DFT results

rhombohedral CaSb2Zr (space group R-3m, no. 166)
functional: r²SCAN+rVV10
plasma frequency: 2.62 eV
rms Fermi velocity: 6.12 ×10⁵ m/s
resistivity times mean free path: 45.1 ×10⁻¹⁶ Ω m²
lowest plasma frequency: 2.14 eV
highest plasma frequency: 2.83 eV
resistivity times mean free path along best axis: 38.9 ×10⁻¹⁶ Ω m²

Chevrel-phase Mo6Se8Y
functional: r²SCAN
plasma frequency: 1.24 eV
rms Fermi velocity: 1.52 ×10⁵ m/s
resistivity times mean free path: 51.9 ×10⁻¹⁶ Ω m²
lowest plasma frequency: 0.85 eV
highest plasma frequency: 1.78 eV
resistivity times mean free path along best axis: 25.6 ×10⁻¹⁶ Ω m²

trigonal Au10GaZn6 (space group P-31m, no. 162)
functional: r²SCAN
plasma frequency: 6.63 eV
rms Fermi velocity: 10.2 ×10⁵ m/s
resistivity times mean free path: 12.0 ×10⁻¹⁶ Ω m²
lowest plasma frequency: 6.51 eV
highest plasma frequency: 6.88 eV
resistivity times mean free path along best axis: 10.8 ×10⁻¹⁶ Ω m²

cubic CoFeHfZr (space group F-43m, no. 216)
functional: r²SCAN
plasma frequency: 4.65 eV
rms Fermi velocity: 5.33 ×10⁵ m/s
resistivity times mean free path: 12.6 ×10⁻¹⁶ Ω m²
spin polarisation of current: 46 %